DFT results

At the PET-MAD-S 1.6 (machine-learned potential) level, Pb3CGe2 (Cm) shows a unit cell volume (24 atoms) of 654.7 Å³.

At the MACE-MPA-0 (machine-learned potential) level, Ga$_4$PN$_2$As (Amm2, No. 38) shows a unit-cell volume of 265.2 Å³, a number of formula units Z of 2 and a volume per atom of 16.58 Å³.